Calculated properties

compound, space group, method, result
rhombohedral CsSeTeY, #160, r²SCAN+rVV10, mh* (ab plane) 0.51 m_e
RaReF6, R-3m, DFT (r2SCAN), mh* (ab plane) 36 m_e; effective hole mass along the crystallographic c axis 34 m_e
monoclinic N2TeThZr, #11, DFT (r2SCAN), "m*h,b 0.24 m_e; hole eff. mass (6° from [101]) 1.1 m_e; mh* along [10−1] 2.5 m_e"
triclinic BaCo2O14P4, #2, r²SCAN+U, mh* (24° from b*) 5.3 m_e; hole eff. mass (17° from [1−11]) 8.7 m_e; m* of holes at 17° from the a-axis 17 m_e
triclinic bismuth manganese fluoride Bi2MnF12, #1, r²SCAN+U, hole eff. mass (27° from [1−1−1]) 9.3 m_e; mh* along [01−1] 14 m_e
orthorhombic YCo2CmO6, #26, r²SCAN+U, "m*h,b 4.0 m_e; effective hole mass along the crystallographic c axis 14 m_e; hole effective mass along the a axis 26 m_e"
C14H12Cl2O2, P-1, r²SCAN+rVV10, hole effective mass along the a axis 1.0 m_e
Ti8O15, P1, r²SCAN+U, "m*h,b 9.8 m_e; hole effective mass mh* at 12° from the (100) normal 22 m_e"
NaZn4AsP2, R-3m, DFT (r2SCAN), mh* (ab plane) 0.38 m_e; effective hole mass along the crystallographic c axis 4.3 m_e
tetragonal silver copper indium fluoride AgCu2InF8, #82, DFT (r2SCAN), mh* (ab plane) 7.1 m_e
trigonal potassium thallium chloride K6Tl3Cl14, #143, r²SCAN+rVV10, mh* (ab plane) 24 m_e; effective hole mass along the crystallographic c axis 42 m_e
triclinic C14H17N3O3, #2, r²SCAN+rVV10, hole eff. mass (8° from [01−1]) 1.7 m_e; hole eff. mass (13° from [011]) 8.6 m_e